Simulation summary

r2SCAN meta-GGA gives AuCu12Pd3 in P4/mmm, #123 a resistivity times mean free path along worst axis of 10.5 ×10⁻¹⁶ Ω m².

HSE06 hybrid DFT gives As7Cs2Tl in P212121, #19 a calculated least direct gap of 1.24 eV.

the RPA on formation and cohesion (on r2SCAN's orbitals) gives BaGa(BO3)F2 in P63/m a cohesive energy by the RPA of 5.43 eV per atom and a formation energy by the RPA of -3.06 eV per atom.

r2SCAN+rVV10 gives Ba6BiBr3Sb2 in C2/m, #12 an energy above hull of 36 meV/atom, a cohesive energy of 3.92 eV/atom, a density of 5.02 g/cm³ and a formation energy with spin-orbit coupling of -1.760 eV/atom.

DFT (PBEsol) predicts that pyrochlore La2Hf2O7 in Fd-3m has a magnetic moment of 0.00 μB/atom.

r2SCAN+rVV10 predicts that GeTaS3 in Pnma has an interband ε2 (0.5 eV) of 0.62, an interband ε2 (0.75 eV) of 2.2, an interband ε2 (1 eV) of 4.1, an interband ε2 (1.25 eV) of 6.2, an interband ε2 (1.5 eV) of 14 and an interband ε2 (2 eV) of 6.3.

r2SCAN meta-GGA gives La3Ni7Ru2 in R-3m, #166 an interband ε2 (0.5 eV) of 82, an interband ε2 (0.75 eV) of 70, an interband ε2 (1 eV) of 57, an interband ε2 (1.25 eV) of 56, an interband ε2 (1.5 eV) of 41 and an interband ε2 (2 eV) of 27.

HSE06 hybrid DFT gives Fe at the Co position in CoGaGe in Pnma, #62 (on 1 of 8 sublattice sites) a substitution energy of 1.05 eV.

r2SCAN+rVV10 predicts that PbPu3Rb3Se8 in R-3m, #166 has a field gradient Vzz (Rb) of -3.96 ×10²¹ V/m², a field gradient's asymmetry (Rb) of 0.93, a quadrupole coupling size (Rb) of 12.8 MHz, a highest NQR line (Rb) of 7.26 MHz, a field gradient Vzz (Pb) of -1.71 ×10²¹ V/m² and a field gradient's asymmetry (Pb) of 0.36.

r2SCAN+rVV10 predicts that hexagonal CdS (10-10) grown on orthorhombic Ca2Ge (001) has a work of separation of 1.19 J/m², a shortest distance across of 2.57 Å and an interface dipole of 1.57 eV.

r2SCAN meta-GGA gives H6K2MgRu in P-3m1, #164 (temp. 300 K) a median speed (heat carriers along the worst direction) of 1.7 km/s and a median lifetime (heat carriers along the worst direction) of 8.5 ps.

rVV10 gives Pt3SSe3Te2 in P3m1, #156 a density of states within about 0.2 eV of the Fermi level of 0.350 states/eV per atom, a shear modulus (Hill average) of 25.95 GPa, a Young's modulus (Hill average) of 66.33 GPa, an elastic constant C11 of 144.6 GPa, an elastic constant C12 of 49.82 GPa and an elastic constant C13 of 35.38 GPa.

r2SCAN+rVV10 predicts that amorphous Ta48Al27Hf25 oxide (remark: a learned potential made the glass; this method failed its lab check; its conductivities tend to be low) has a Allen-Feldman thermal conductivity at 300 K of 0.725 W/(m K) and a thermal diffusivity at 300 K of 0.312 mm²/s.

r2SCAN+U predicts that tavorite-type FFeLiO4S has an isochoric specific heat at 298 K of 0.778 J/(g K).

bond-order (force field) predicts that ordered Zn0.25Cd0.75Te in Amm2, #38 has a volume of 34.5 Å³/atom.

r2SCAN meta-GGA gives Li/InGaP2 (110) an interface energy of -2.95 J/m².